r2SCAN+SOC gives Na2InI3 (Immm) a volume of 37.1 Å³/atom. r²SCAN gives Sc6Ge2Te3Se (C2/m) a states at the Fermi level of 0.40 per eV per atom. r²SCAN predicts that SrCuOsO<sub>5</sub> (C2/c, #15) has a site moments (Cu) of -0.12 μB and a site moments (Os) of 0.49 μB. r2SCAN+rVV10 gives the hexagonal Ti(10-10)/cubic GaN(100) interface (remark: this method failed a lab check: work of separation) a work of separation of 6.22 J/m². r²SCAN gives YPdSn(001) surface (Pnma, #62) (outermost layer Y, subsurface PdSn) a work function of 3.20 eV. r²SCAN predicts that YMn2B2 (No. 139) has an elastic constant (C11) of 203 GPa, an elastic constant (C12) of 93.6 GPa, an elastic constant (C13) of 52.1 GPa, an elastic constant (C33) of 308 GPa, an elastic constant (C44) of 134 GPa and an elastic constant (C66) of 124 GPa. r²SCAN predicts that AgC<sub>2</sub>N<sub>3</sub> (Pnma, #62) (-2.4% biaxial strain in the (100) plane) has a longest distance from N to its first shell of neighbours of 1.287 Å and a strain normal to the (100) plane of 1.601 %. r²SCAN gives V5Ge3 (P63/mcm) a resistivity times mean free path along worst axis of 33.3 ×10⁻¹⁶ Ω m² and a spin polarisation of current of 21 %. r²SCAN gives MnFeNi6 (P-6m2) an energy of formation of -0.14 eV/atom. DD-RSH-CAM with spin-orbit coupling gives FrAu (Fm-3m, #225) a calculated excess of the least direct gap over the band gap by DD-RSH-CAM of 0.00 eV. MACE-MPA-0 (machine-learned potential) gives VRu<sub>2</sub> (Immm, #71) (-1.6% biaxial strain in the (100) plane) an energy relative to the unstrained cell of 11.00 meV/atom and a mean in-plane stress, positive in tension of -8.131 GPa. r²SCAN predicts that Co<sub>2</sub>AlGaGe<sub>2</sub> (P2<sub>1</sub>/c, #14) (2 + 2 superlattice) has a density of states within about 0.4 eV of the Fermi level of 0.525 states/eV per atom. RPA+ on HSE06's orbitals predicts that Fe<sub>i</sub> diffusion in AlN (charge state +2) (remark: At the highest saddle the closed shell isn't the lowest electronic state; If the spin changes on the way, to 4 unpaired electrons, the barrier in r2SCAN could be as low as 1.30 eV; In HSE06 the form with 4 unpaired electrons is 0.10 eV lower, and its own barrier is 1.11 eV; If the spin changes on the way, to 2 unpaired electrons, the barrier in r2SCAN in the smaller cell could be as low as 1.97 eV; In earlier runs, with structures that HSE06 relaxed itself, its barrier was 3.36 eV, so r2SCAN's may not suit this or the later methods; this method missed its lab check) has a migration barrier (within the (0 0 1) plane) of 3.50 eV. r2SCAN+U predicts that SrMnSi4O10 (P4/ncc) has a nearest neighbours (Si–O) of 1.59 Å, a nearest neighbours (Mn–O) of 2.06 Å and a nearest neighbours (Sr–O) of 2.51 Å. r2SCAN+rVV10 with HSE06 band edges gives the trigonal BaMg<sub>2</sub>As<sub>2</sub>(0001)/monoclinic As<sub>2</sub>Te<sub>3</sub>(201) heterojunction a valence offset (film less substrate) of 0.36 eV and a conduction offset (film less substrate) of 1.27 eV. r2SCAN+rVV10 gives ordered CdTe<sub>0.5</sub>S<sub>0.5</sub> (R3m, #160) a mean phonon frequency (Cd) of 97 cm-1, a mean phonon frequency (Te) of 112 cm-1 and a mean phonon frequency (S) of 226 cm-1. GGA-PBEsol predicts that Fe<sub>9</sub>CoPt<sub>2</sub> (C2/m, #12) (+1.5% biaxial strain in the (001) plane) has a longest distance from Fe to its first shell of neighbours of 3.032 Å and a strain normal to the (001) plane of -1.177 %. r²SCAN predicts that HoBi2O4Br (P4/mmm) (at 600 K) has a lattice thermal conductivity of 3.2 W/(m K), an isotopically pure lattice thermal conductivity of 3.2 W/(m K), a lattice thermal conductivity in 100 nm grains of 2.7 W/(m K), a lattice thermal diffusivity of 1.4 mm²/s, an isochoric heat capacity of 2.30 MJ/(m³ K) and a heat capacity weighted anharmonic linewidth percent of frequency of 6.3. r²SCAN gives Cr<sub>2</sub>Ir (Fd-3m, #227) an energy of formation of 0.05 eV/atom. GGA-PBEsol predicts that Cu4Si (I4/m) has a volume of 11.5 Å³/atom. r²SCAN predicts that Hf<sub>3</sub>AlN(130) surface (Cmcm, #63) (outermost layer Al, subsurface 3 Hf) has a tensile surface stress averaged over directions of 2.1 N/m. r²SCAN gives a crystalline V<sub>3</sub>AlN<sub>4</sub> gate on a-HfO<sub>2</sub> (remark: a learned potential made the glass; this method failed its lab check) an effective work function of 4.022 eV. r2SCAN+rVV10 gives F-43m CdS(110) on P63/mmc MoSe2(0001) a work of separation of 0.27 J/m², a shortest distance across of 3.37 Å and an interface dipole of 0.22 eV. LAK gives IrSbTe (P213) a volume of 23.3 Å³/atom.